At the r2SCAN level, Cs2Sn2Ge2O7 (space group P-3m1) shows an electric field gradient (EFG) V_zz at germanium nuclei of 6.54 ×10²¹ V/m², a Ge quadrupolar asymmetry parameter η_Q of 0.00, an abs(C_Q) for Ge of 31.0 MHz and a highest-frequency Ge NQR line of 5.16 MHz. At the r2SCAN with HSE06 band edges level, Ca replacing Na (CaNa) in CuNa₂H₃ (space group Cmce, No. 64) (site 8f at 0 0.15 0.57, in equilibrium with the phases into which the crystal would decompose) shows a formation energy E_f of the defect with charge +1 for a Fermi level at the top of the valence band of -1.17 eV and a formation energy E_f of the defect with charge -1 for a Fermi level at the top of the valence band of 4.60 eV.